HSE06 predicts that PtNbGe [Pnma] has a volume of 15.9 Å³ per atom. r2SCAN+rVV10 predicts that C15H10ClFO3S [P-1] has a volume of 10.4 Å³ per atom. PET-OMat-S (machine-learned potential) predicts that CdCu2GeSeS3 [P1] has a volume of 21.2 Å³ per atom. r2SCAN+rVV10 predicts that AgPH2Se2 [C2/m] has a volume of 18.6 Å³ per atom. rVV10 predicts that C2N2Te3 [Pnma] (+1.2% biaxial strain in the (100) plane) has a volume of 25.9 Å³ per atom. r2SCAN+rVV10 predicts that Pu3CrK3S8 [R-3m] has a volume of 26.6 Å³ per atom. r2SCAN+rVV10 gives C10H18N4O2 [P21212] a volume of 7.7 Å³ per atom. rev-vdW-DF2 gives Ge4SeTe3 [Pmc21] a volume of 26.5 Å³ per atom. r2SCAN predicts that GaMn2Ti [Fm-3m] (-1.2% biaxial strain in the (001) plane) (remark: doubtful) has a volume of 14.1 Å³ per atom. r2SCAN+rVV10 predicts that NpTl2CsCl8 [P-1] has a volume of 31.6 Å³ per atom. PBEsol gives InPd2Ta [P4/mmm] a volume of 17.0 Å³ per atom. LDA gives Li2GeTe3 [Imm2] a volume of 28.3 Å³ per atom.